Calculated properties

Ni2ScP2 (P-3m1, trigonal) was studied in PET-OMat-S (machine-learned potential), where its cell volume (Z = 1) equals 72.38 Å³. Within r2SCAN meta-GGA, tetragonal perovskite PTO is found to have a cell volume (Z = 1) of 65.99 Å³. Within GGA-PBEsol, strontium gallium tantalate (I4/m, tetragonal) is found to have a cell volume (20 atoms) of 243.6 Å³. Within r²SCAN+SOC, Pb2PtCaO6 (Cmmm, orthorhombic) is found to have a cell volume of 281.7 Å³, a number of atoms in the cell of 20 and a volume per atom of 14.08 Å³. Within r2SCAN meta-GGA, MgHfZrIn (Pmmm) is found to have a cell volume of 86.13 Å³ and a number of atoms in the cell of 4. W3O8 (Pbam, orthorhombic) was studied in r²SCAN+U, where its cell volume (Z = 4) equals 559.2 Å³. Within GGA-PBEsol, FeCo4Sc5 (P4/mmm, tetragonal) is found to have a cell volume of 144.7 Å³, a number of atoms in the cell of 10 and a volume per atom of 14.47 Å³. La6N5S (C2/m) was studied in r2SCAN meta-GGA, where its cell volume equals 474.0 Å³ and its number of formula units Z equals 2. PbCl2-type thorium(IV) sulfide (Pnma, orthorhombic) was studied in r2SCAN meta-GGA, where its cell volume (12 atoms) equals 271.7 Å³. Sc2As (I4/mmm) was studied in r2SCAN meta-GGA, where its cell volume (Z = 4) equals 239.3 Å³. Within r²SCANh, 1:2 ordered perovskite barium magnesium tantalate is found to have a cell volume of 204.3 Å³, a number of atoms in the cell of 15 and a volume per atom of 13.62 Å³. Within GGA-PBEsol, VTaSe5 (I4mm, tetragonal) is found to have a cell volume (Z = 2) of 505.7 Å³ and a volume per atom of 36.12 Å³.